crystal & space group & case & theory & electronic specific-heat coefficient γ [mJ/(mol K²)] \\
\hline
MoPt2 & Immm & -2% biaxial strain in the (010) plane & PBEsol+DMFT & 4.512 \\
orthorhombic PdS$_2$ & Pnnm & +1.2% biaxial strain in the (100) plane & PBEsol+DMFT & 4.458 \\
RhPtAl2 & Cmmm & - & PBEsol+DMFT & 3.068 \\
Mg2Co3Ga & P63/mmc & (10-10) surface, 4.2 Å film & PBEsol+DMFT & 83.28 \\